Calculated properties

AM05 gives MgLa2SiO6 in P4/mmm a volume of the conventional unit cell of 110.1 Å³ and a number of atoms in the cell of 10. DFT (LDA) gives Cd$_{3}$ZnSe$_{2}$Te$_{2}$ in Amm2 a volume of the conventional unit cell of 462.3 Å³ and a number of formula units Z of 2. r2SCAN+rVV10 gives Co$_{2}$NbTe$_{6}$ in R3m a cell volume (hexagonal axes) of 2012 Å³ and a number of atoms in the cell of 81. PET-MAD-S 1.6 (machine-learned potential) predicts that tungsten phosphide in P$\bar{6}$m2 has a unit cell volume (Z = 1) of 29.03 Å³. revPBE gives rock-salt lanthanum nitride in Fm$\bar{3}$m a unit cell volume of 152.1 Å³ and a number of atoms in the cell of 8. r2SCAN+rVV10 gives HfBeGe in P6$_{3}$/mmc a unit-cell volume of 87.00 Å³ and a number of atoms in the cell of 6. rev-vdW-DF2 predicts that ScPt$_{2}$Ni in I4/mmm has a unit cell volume (8 atoms) of 120.2 Å³. SevenNet-l3i5+D3(BJ) (machine-learned potential) predicts that zinc metaphosphate in C2/c has a unit cell volume of 415.7 Å³ and a number of formula units Z of 4. DFT-PBEsol gives TaWCo$_{4}$ in Cmmm a conventional cell volume of 147.9 Å³, a number of formula units Z of 2 and a volume per atom of 12.33 Å³. DFT-PBE gives β-copper pyrophosphate a unit cell volume (22 atoms) of 259.3 Å³. DFT-r2SCAN gives W$_{3}$CrFe$_{6}$Ge$_{2}$ in P3m1 a cell volume V (Z = 1) of 154.7 Å³. rev-vdW-DF2 gives PdGaF$_{7}$ in P$\bar{1}$ a volume of the unit cell of 222.7 Å³ and a number of formula units Z of 2. PET-OMat-S+D3(BJ) (machine-learned potential) gives SnPtS$_{4}$ in P2/m a volume of the conventional unit cell (6 atoms) of 119.1 Å³. DFT-PBE predicts that molybdenum phosphide in P$\bar{6}$m2 has a unit cell volume (Z = 1) of 29.11 Å³. DFT-r2SCAN gives W$_{2}$RuNi in Pmm2 a cell volume V of 55.85 Å³, a number of formula units Z of 1 and a volume per atom of 13.96 Å³. r2SCAN+rVV10 predicts that LiAgB$_{2}$O$_{4}$ in P2$_{1}$ has a cell volume V of 161.1 Å³, a number of atoms in the cell of 16 and a volume per atom of 10.07 Å³. rev-vdW-DF2 gives CuGeO$_{2}$ in P4/nmm a cell volume V (8 atoms) of 107.4 Å³ and a volume per atom of 13.42 Å³. DFT-PBEsol gives In$_{2}$AlAs$_{2}$Sb in P3m1 a unit cell volume (6 atoms) of 170.9 Å³. DFT-r2SCAN gives PtCuZn in Imm2 a unit cell volume (6 atoms) of 80.76 Å³. DFT-r2SCAN predicts that MnRh in Pm-3m has a unit cell volume of 27.61 Å³ and a number of atoms in the cell of 2. MACE-MPA-0 (machine-learned potential) gives K2NbBiO6 in R3 a unit-cell volume (hexagonal axes) of 507.0 Å³ and a number of atoms in the cell of 30. PET-OMAD-S (machine-learned potential) predicts that Hg2Al3 in P-3m1 has a unit-cell volume (Z = 1) of 102.7 Å³. MACE-MPA-0+D3(BJ) (machine-learned potential) gives In$_{2}$Al$_{2}$Ga$_{2}$Te$_{5}$Se in Cm a volume of the unit cell (Z = 2) of 744.2 Å³. r2SCAN+SOC gives HfTa$_{2}$Nb$_{2}$ in C2/m a unit cell volume (Z = 2) of 187.8 Å³. DFT-PBE predicts that AlB2-type vanadium diboride in P6/mmm has a cell volume V (3 atoms) of 23.67 Å³. rev-vdW-DF2 predicts that H$_{5}$P$_{3}$O$_{10}$ in P$\bar{1}$ has a cell volume V of 164.9 Å³ and a number of atoms in the cell of 18. r2SCAN+rVV10 predicts that Ca$_{2}$CuAl in Fm$\bar{3}$m has a volume of the unit cell (Z = 4) of 382.6 Å³. DFT-PBEsol gives Mo$_{2}$Ni$_{2}$Ge$_{3}$Si in Pm a unit cell volume of 115.7 Å³ and a number of formula units Z of 1. DFT-r2SCAN gives BaPdAs in P$\bar{6}$m2 a unit cell volume of 78.65 Å³ and a number of formula units Z of 1. DFT-PBEsol gives Hf$_{2}$TaNbO$_{8}$ in Cmm2 a volume of the conventional unit cell of 290.9 Å³ and a number of atoms in the cell of 24. DFT-r2SCAN gives CsYTe$_{2}$ in R3m a unit cell volume (hexagonal axes) of 479.4 Å³ and a number of formula units Z of 3. DFT-PBE gives Co$_{2}$Au in I4/mmm a conventional cell volume of 80.56 Å³, a number of formula units Z of 2 and a volume per atom of 13.43 Å³.